Computed values

Mn6ZnSn in P-6m2 / GGA-PBEsol (remark: not the ground state) / density ρ 8.732 g/cm3 / mean nearest-neighbor separation 2.442 Å / unit cell dimension a 5.214 Å / c 4.149 Å / mean bond length between the Sn site and its 12 nearest neighbours 2.643 Å
Ga2Te5 in I4/m / r2SCAN+rVV10 / density ρ 5.87 g/cm3 / energy relative to the most stable decomposition products -15 meV per atom / cohesive energy of the solid 2.94 eV per atom [experiment: density = 5.85 g/cm³ (tetragonal, single crystal, directly measured density)]
CrGa4 in Pnnm / r²SCAN / density ρ 6.23 g/cm3 / energy relative to the most stable decomposition products 120 meV per atom / cohesive energy of the solid 2.95 eV per atom / DOS(EF) 0.34 per eV per atom
Sr3NiO5 in C2/m / r2SCAN+U / density ρ 5.37 g/cm3 / energy relative to the most stable decomposition products 26 meV per atom / DOS(EF) 0.28 per eV per atom
Ag3InF6 in R3 / r2SCAN+rVV10 / density ρ 6.43 g/cm3 / energy relative to the most stable decomposition products 36 meV per atom / cohesive energy of the solid 3.57 eV per atom
amorphous Si66Al34 oxynitride with 40% N / r2SCAN+rVV10 (remark: a learned potential made the glass) / density ρ 2.855 g/cm3 / Young's modulus of elasticity 155.408 GPa / mean cationic coordination number ⟨CN⟩ 4.068 / mean nearest-neighbour bond distance 1.735 Å / ΔE_form -2.183 eV per atom
LiSnBr3 in R3c / r2SCAN+rVV10 / density ρ 4.22 g/cm3 / energy relative to the most stable decomposition products 25 meV per atom / cohesive energy of the solid 3.08 eV per atom
Pb3O2 in Pbcm / r2SCAN+rVV10 / density ρ 10.09 g/cm3 / energy relative to the most stable decomposition products 18 meV per atom / cohesive energy of the solid 4.00 eV per atom / DOS(EF) 0.10 per eV per atom
amorphous Ge31Sb16As11Se42 / r2SCAN+rVV10 (remark: a learned potential made the glass) / density ρ 4.962 g/cm3 / Young's modulus of elasticity 28.085 GPa / mean coordination number (MCN) 2.943 / mean nearest-neighbour bond distance 2.528 Å / ΔE_form -0.084 eV per atom
Ga2GeAs2 in R3m / r²SCAN / density ρ 5.27 g/cm3 / energy relative to the most stable decomposition products 17 meV per atom / cohesive energy of the solid 3.41 eV per atom
LaAl3O6 in C2/c / r²SCAN / density ρ 4.02 g/cm3
Pd2RhSe4 in R-3m / rev-vdW-DF2 / density ρ 7.72 g/cm3 / energy relative to the most stable decomposition products 77 meV per atom / DOS(EF) 0.65 per eV per atom
perovskite CaHfO3 / GGA-PBEsol / density ρ 7.05 g/cm3 / energy relative to the most stable decomposition products -31 meV per atom
Sr2CaMoO6 in P21/c / r²SCAN / density ρ 4.91 g/cm3 / energy relative to the most stable decomposition products -23 meV per atom / cohesive energy of the solid 5.76 eV per atom
defect chalcopyrite ZnGa2S4 / r²SCAN / density ρ 3.77 g/cm3 / cohesive energy of the solid 3.60 eV per atom [experiment: density = 3.8 g/cm³ (thiogallate)]
Ba3Hf2PbO9 in P-3m1 / HSE / density ρ 8.354 g/cm3 / mean nearest-neighbor separation 2.259 Å / unit cell dimension a 5.942 Å / c 7.281 Å / mean bond length between the Pb site and its 6 nearest neighbours 2.144 Å